Calculated properties

monoclinic La$_4$Cr$_2$O$_4$I$_9$ in C2/m, #12; r2SCAN+U; average AM spin splitting 0.000 eV; largest altermagnetic band splitting 0.00 eV; degree of spin polarisation of a current flowing in the best direction 0.0 %